Calculated properties

According to r²SCAN, NiAs-type TiAs [No. 194] has a cell volume (4 atoms) of 70.45 Å³.
At the GFN1-xTB (tight binding) level, Y3Si6N11 [No. 100] shows a cell volume of 516.5 Å³ and a number of formula units Z of 2.
According to r²SCAN, MnSrPF [No. 129] has a cell volume of 146.2 Å³ and a number of formula units Z of 2.
At the GGA-PBEsol level, Cs2NaGaCl6 [R-3m] shows a cell volume (hexagonal axes) of 1663 Å³ and a number of formula units Z of 6.
At the r²SCAN level, ZrHf3O [No. 8] shows a cell volume of 371.6 Å³ and a number of formula units Z of 4.
At the r2SCAN+rVV10 level, AgKS [No. 63] shows a cell volume of 308.6 Å³, a number of atoms in the cell of 12 and a volume per atom of 25.72 Å³.
At the GGA-PBEsol level, VCoHfSi2 [No. 119] shows a cell volume of 141.3 Å³ and a number of atoms in the cell of 10.
At the SevenNet-l3i5 (machine-learned potential) level, MnFe2Al [I4/mmm] shows a cell volume (Z = 2) of 91.71 Å³ and a volume per atom of 11.46 Å³.
At the PET-OMat-S (machine-learned potential) level, SnO2 [No. 154] shows a cell volume (9 atoms) of 162.1 Å³.
At the r2SCANh level, Ga2BeS4 [No. 62] shows a cell volume of 537.6 Å³, a number of atoms in the cell of 28 and a volume per atom of 19.20 Å³.
At the PET-OMat-S+D3(BJ) (machine-learned potential) level, HgBaKSb [No. 215] shows a cell volume of 564.0 Å³ and a number of formula units Z of 4.
According to r2SCANh, AgMoO6As [No. 29] has a cell volume (72 atoms) of 1007 Å³ and a volume per atom of 13.99 Å³.